Computed values

ilmenite-type zinc metatitanate / r2SCANh / cell volume V (hexagonal axes) 306.9 Å³ / number of atoms in the cell 30 / volume per atom 10.23 Å³
cadmium tetraphosphide (P4_12_12, tetragonal) / PBEsol / unit cell volume 401.5 Å³ / number of atoms in the cell 20
MoWTe4 (P-6m2) / rVV10 / cell volume V (6 atoms) 159.6 Å³
AgHS (Ama2, orthorhombic) / PET-MAD-S 1.6 (machine-learned potential) / conventional cell volume 215.3 Å³ / number of formula units Z 4 / volume per atom 17.94 Å³
Ge3Si6C (R3m, rhombohedral) / PBEsol / unit cell volume (hexagonal axes, Z = 3) 562.9 Å³
Mg2TiCd (P4/mmm, tetragonal) / r2SCAN (remark: not the ground state) / unit cell volume 80.33 Å³ / number of atoms in the cell 4
Cu2C2N2SeS (Cm) / PET-OMAD-S (machine-learned potential) / cell volume (32 atoms) 569.2 Å³
Ti3HgN (Pm-3m, cubic) / PBE / conventional cell volume 73.00 Å³ / number of atoms in the cell 5